Within r2SCAN+rVV10, the As1 Cs1 K1 (110) surface (P4/mbm, No. 127) is found to have a γ_surf of 0.28 J/m^2.

In2 Sb1 Sc5 (I4/mcm, No. 140) was studied in r2SCAN, where its magnetization equals 0.14 T and its spin polarization at the Fermi level equals 64 %.

C32H28Br2CuN4 (P-1, No. 2) was studied in HSE06, where its calculated minimum direct energy gap equals 2.82 eV.

Within r2SCAN, Au5 Sb1 (C2/m, No. 12) is found to have an absorption cross section per particle volume (C_abs/V) for a small sphere immersed in water, 400 to 700 nm of 17 μm²/μm³ and an absorption cross section per particle volume (C_abs/V) for a small sphere immersed in water, 700 to 1350 nm of 3.1 μm²/μm³.

manganese bismuth selenide (Bi2MnSe4) (C2/m, No. 12) (at T = 300 K) was studied in r2SCAN+rVV10, where its median mean free path Λ of thermal energy carriers equals 13 nm, its median group velocity v_g of the heat carriers equals 1.4 km s⁻¹ and its median lifetime of heat-carrying phonons equals 9.0 ps.

Within r2SCAN+rVV10, Ag1 Ge2 Te3 (P-1, No. 2) is found to have a shear modulus of 7 GPa and an elastic modulus (E) of 20 GPa.

Within r2SCAN+rVV10 with HSE06 band edges, monoclinic Nb2Se (001)/hexagonal MoTe2 (0001) (remark: this method failed a lab check: a barrier's change between two metals on one substrate) is found to have an electron injection barrier of 0.20 eV and a hole injection barrier of 1.01 eV.

Within r2SCAN, Nb1 P1 Rh1 (P-62m, No. 189) is found to have a D(E_F) of 0.47 per eV per atom.